First-principles data

Bi2Co2O7 (Fd-3m, #227) / r²SCAN+U / principal component of the electric field gradient at the bismuth site -3.24 ×10²¹ V/m² / η of the EFG at Bi 0.00 / modulus of the bismuth nuclear quadrupole coupling e²Qq/h 33.1 MHz / frequency of the uppermost Bi NQR line 5.51 MHz / principal component of the electric field gradient at the cobalt site -1.05 ×10²¹ V/m² / η of the EFG at Co 0.00
In2GaAlSb4 (Cm, #8) / PET-OMAD-S (machine-learned potential) / lowest optical-branch frequency at the BZ center (negative for an imaginary mode) 40.09 cm-1
TaIrGa (P-6m2, #187), 193Ir Mössbauer spectrum / r2SCAN meta-GGA / chemical isomer shift of Ir relative to iridium metal 0.31 mm/s
Fe2Ge (P-62m, #189) / r2SCAN meta-GGA / optical reflectivity R at 450 nm 53 % / optical reflectivity R at 550 nm 59 % / optical reflectivity R at 633 nm 62 % / optical reflectivity R at 650 nm 63 %
AgAuSe (P21, #4), at 300 K / r²SCAN+rVV10 / force from third-order IFCs as % of that from second-order IFCs at classical thermal displacements 25 / four-phonon share of heat-carrying phonon scattering in per cent 23 / percent of lattice heat conduction due to interband phonon tunneling 18
Y8PdS3 (P63mc, #186) / r²SCAN+rVV10 / shortest Y–S bond length 2.72 Å / shortest Y–Pd bond length 2.73 Å
Ti3InN (Pm-3m), Ge substituting for In, 12.5% Ge / DFT (PBEsol) / a 4.138 Å / average distance from the impurity site to the 12 nearest atoms 2.815 Å / volume change per atom -0.796 %
SrRuO3 (C2/c, #15) / r2SCAN meta-GGA (remark: has imaginary modes; may be too low, without LO-TO splitting) / phonon cutoff frequency 680 cm-1
anatase HfO2, at 600 K / r2SCAN meta-GGA / force from third-order IFCs as % of that from second-order IFCs at classical thermal displacements 18 / four-phonon share of heat-carrying phonon scattering in per cent 14 / percent of lattice heat conduction due to interband phonon tunneling 6
LiUCl6 (C2, #5) / r²SCAN+rVV10 / magnetization M 0.12 μ_B/atom
PdSi3P2 (P1, #1) / r2SCAN meta-GGA / B/G 1.51 / longitudinal elastic wave velocity (v_l) 7.35 km/s / transverse speed of sound 4.36 km/s / mean acoustic wave velocity 4.83 km/s / Debye characteristic temperature 557 K / minimum lattice thermal conductivity 1.3 W/m-K
SmOs2B2 (Fddd, #70) / r2SCAN meta-GGA / plasma energy ħω_p 2.83 eV / rms electron group velocity at E_F 3.83 ×10⁵ m/s / resistivity–mean free path product (ρλ) 25.7 ×10⁻¹⁶ Ω m² / ħω_p,min 1.92 eV / largest principal plasma frequency 3.20 eV / resistivity–mean free path product along the best axis 20.9 ×10⁻¹⁶ Ω m²
BaTiP2S8 (P-3, #147) / r2SCAN meta-GGA / 15 component of the elastic stiffness tensor in Voigt notation 3.5 GPa
GdFeON (Pca21, #29), 155Gd Mössbauer spectrum / r2SCAN meta-GGA / Gd isomer shift relative to the SmPd3 source 0.47 mm/s / quadrupole coupling eQV_zz at the Gd site -6.81 mm/s / principal component of the electric field gradient at the gadolinium site -15.5 ×10²¹ V/m² / η of the EFG at Gd 0.53
Ce2Sc2Si2C (I4/mmm, #139) / r2SCAN meta-GGA / volume per atom 22.1 Å³/atom
FrSb(AsO4)2 (P-3, #147) / r2SCAN meta-GGA / conduction-band density-of-states effective mass 0.64 m_e / effective density of states in the conduction band at room temperature 1.3e+19 cm^-3 / energy offset of the second conduction band from the first 2.15 eV / m_h 4.8 m_e / hole DOS mass m_dh 17 m_e / effective DOS N_v (T = 300 K) 1.8e+21 cm^-3